DFT results

Crystal  Space group  Case  Method  Atomic volume [A^3/atom]
Ca2MnIr2  Immm  -  r2SCAN  20.6
VFeSb  P63/mmc  +3% uniaxial strain along [1-100]  PBEsol  14.2